Computed values

According to r2SCAN meta-GGA, neutral V(La) in BaLa₂ZnS₅ (I4/mcm) (La-rich limit) has a defect formation energy of 8.52 eV.
According to r2SCAN+rVV10, Tl₂ZnSnTe₄ (I-42m) has a mean Bader charge (Tl) of 0.49 e, a mean Bader charge (Zn) of 0.59 e, a mean Bader charge (Sn) of 0.80 e and a mean Bader charge (Te) of -0.59 e.
At the r2SCAN meta-GGA level, SrPt₃P (Cmcm) shows a resistivity times mean free path along worst axis of 32.8 ×10⁻¹⁶ Ω m².
At the r2SCAN meta-GGA level, CsCl₃ (R-3m) (remark: without LO-TO splitting) shows a top optical phonon of 268 cm-1.
At the DFT (PBEsol) level, K₃SF (Pm-3m) shows a median energy of the optical transitions of 5.720 eV.
At the r2SCAN meta-GGA level, RhPt8Al2 (C2/m) shows an electrons per atom (filled shells, Rh 4d) of 8.3, a band centre from the Fermi level (filled shells, Rh 4d) of -2.32 eV, an electrons per atom (filled shells, Pt 5d) of 9.0, a band centre from the Fermi level (filled shells, Pt 5d) of -3.54 eV, an electrons per atom (filled shells, Al 3p) of 2.2 and a band centre from the Fermi level (filled shells, Al 3p) of -5.04 eV.
At the r2SCAN meta-GGA level, BaSrZr₂O₆ (P4/mmm) shows a quadrupole coupling size (Sr) of 1.40 MHz, a highest NQR line (Sr) of 0.233 MHz, a field gradient Vzz (Zr) of -0.06 ×10²¹ V/m², a field gradient's asymmetry (Zr) of 0.00, a quadrupole coupling size (Zr) of 0.257 MHz and a highest NQR line (Zr) of 0.077 MHz.
At the r2SCAN+rVV10 level, InAl3Sb4 (P-43m) shows a nearest neighbours (Al–Sb) of 2.68 Å and a nearest neighbours (In–Sb) of 2.79 Å.
At the r2SCAN+U level, Fe₃OF₅ (Pmn2₁) shows a net moment of 0.00 μB/atom.
According to r2SCAN meta-GGA, Ag3CuS2 (I41/a) has a mean on site force constant (Ag) of 50 N/m, a mean on site force constant (Cu) of 114 N/m and a mean on site force constant (S) of 119 N/m.
According to SevenNet-0 (machine-learned potential), CoNi₂In₃ (P4/mmm) has an energy of formation of -0.03 eV/atom.
According to r2SCAN meta-GGA, ScGeTaN4 (P41) has a density of 7.27 g/cm³, an energy above competing phases of 111 meV/atom and a cohesive energy of 6.05 eV/atom.
At the r2SCAN meta-GGA level, K₂CdF₄ (Pbam) shows a hole mass (along c) of 8.4 m_e, a hole mass (along b) of 9.9 m_e and a hole mass (along a) of 19 m_e.
At the DFT (PBEsol) level, the Zr₃Au₃Cu₂(10-10) surface (P-62m) (thickness t = 11.9 Å) shows a density of states within about 0.2 eV of the Fermi level of 0.995 states/eV per atom.
At the r2SCAN meta-GGA level, Ca₂In₈Ga (P4/mmm) shows a permittivity at 633 nm (ε1) of -23 and a permittivity at 633 nm (ε2) of 19.
At the r2SCAN+rVV10 level, gold (111) on a GeAsSe (001) substrate (remark: this method failed a lab check: work of separation) shows a work of separation of 0.622 J/m².